Simulation summary

tetragonal La2HfRh3As4 [P-4m2, tetragonal] / DFT-r2SCAN / unscreened free-carrier plasma energy ħω_p 2.67 eV / smallest principal value of unscreened ħω_p 0.81 eV / first (lowest) plasmon energy 16.47 eV / solar absorptance of an opaque sample 51 % / fraction of daylight transmitted by a 10-nm-thick film 30 % / spectral width of the hyperbolic regime 0.00 eV